Calculated properties

With r²SCAN+rVV10, we obtain for Ag$_{2}$HgSiTeS$_{3}$ (space group Cm, no. 8) a cell volume V (Z = 2) of 379.8 Å³. With r2SCAN, we obtain for ScTi$_{2}$InC (space group P4/mmm, no. 123) a cell volume V (5 atoms) of 81.40 Å³. With PBEsol, we obtain for Y$_{3}$BiO$_{7}$ (space group Cmcm, no. 63) a cell volume V (Z = 4) of 600.7 Å³. Calculations on In$_{2}$O$_{3}$ (space group Pnma, no. 62) with SevenNet-0 (machine-learned potential) yield a cell volume V (Z = 4) of 257.1 Å³. Calculations on Cs$_{4}$RbKAs$_{2}$ (space group P$\bar{6}$m2, no. 187) with PBEsol yield a cell volume V of 347.8 Å³, a number of atoms in the cell of 8 and a volume per atom of 43.48 Å³. With AM05, we obtain for Ti (space group Im$\bar{3}$m, no. 229) a cell volume V of 33.41 Å³, a number of atoms in the cell of 2 and a volume per atom of 16.71 Å³. With r2SCAN, we obtain for Ca$_{2}$Au$_{5}$Ga$_{2}$ (space group P4/mmm, no. 123) a cell volume V of 180.5 Å³, a number of atoms in the cell of 9 and a volume per atom of 20.05 Å³. With PBE, we obtain for HfTiCo3GeSi3 (space group Pm) a cell volume V of 123.2 Å³ and a number of formula units Z of 1. With PET-MAD-S 1.6 (machine-learned potential), we obtain for InB$_{3}$Al$_{2}$N$_{6}$ (space group Cm, no. 8) a cell volume V (24 atoms) of 217.0 Å³. Calculations on GeSiO$_{4}$ (space group P2$_{1}$, no. 4) with PBE yield a cell volume V of 185.6 Å³ and a number of formula units Z of 2. Calculations on ordered In$_{0.5}$Ga$_{0.5}$O (space group R$\bar{3}$m, no. 166) with r²SCAN+D3(BJ)-ATM yield a cell volume V (hexagonal axes, 12 atoms) of 150.7 Å³. With rev-vdW-DF2, we obtain for D022 NbAl$_{3}$ a cell volume V of 128.2 Å³ and a number of atoms in the cell of 8. With r2SCAN, we obtain for CoIr3 (space group P63/mmc) a cell volume V of 108.6 Å³, a number of atoms in the cell of 8 and a volume per atom of 13.58 Å³. With PBE, we obtain for GdCuZn (space group Pnma) a cell volume V (12 atoms) of 232.4 Å³. Calculations on Rb$_{2}$Li$_{10}$Ca$_{7}$B$_{48}$F$_{12}$ (space group P4/mmm, no. 123) with r²SCAN+rVV10 yield a cell volume V of 792.4 Å³ and a number of atoms in the cell of 79. With r2SCAN, we obtain for spinel CdAl$_{2}$O$_{4}$ a cell volume V (Z = 8) of 586.3 Å³. Calculations on PtNiAgAl$_{3}$ (space group P4mm, no. 99) with r2SCAN yield a cell volume V of 84.59 Å³ and a number of formula units Z of 1. With r²SCAN+rVV10, we obtain for K$_{2}$BeO$_{2}$ (space group P2$_{1}$/c, no. 14) a cell volume V of 311.0 Å³, a number of atoms in the cell of 20 and a volume per atom of 15.55 Å³. With HSE06, we obtain for Cu6SnMoS8 (space group F-43m) a cell volume V (Z = 4) of 1287 Å³. Calculations on HfMnAs$_{2}$ (space group P$\bar{3}$m1, no. 164) with r2SCAN yield a cell volume V (4 atoms) of 76.40 Å³. Calculations on L21 Cu$_{2}$HfAl with r2SCAN yield a cell volume V of 233.8 Å³ and a number of formula units Z of 4. Calculations on Fe$_{2}$Se$_{3}$ (space group R$\bar{3}$c, no. 167) with r2SCAN yield a cell volume V (hexagonal axes) of 485.5 Å³, a number of atoms in the cell of 30 and a volume per atom of 16.18 Å³. Calculations on MgNa$_{2}$SnTe$_{4}$ (space group I$\bar{4}$, no. 82) with PET-OMat-S (machine-learned potential) (remark: doubtful: it relaxed to a cell whose proportions differ from the given one's by over 8%) yield a cell volume V (Z = 2) of 625.2 Å³. With r2SCAN, we obtain for RhPt$_{2}$ (space group P$\bar{3}$m1, no. 164) a cell volume V (3 atoms) of 44.73 Å³.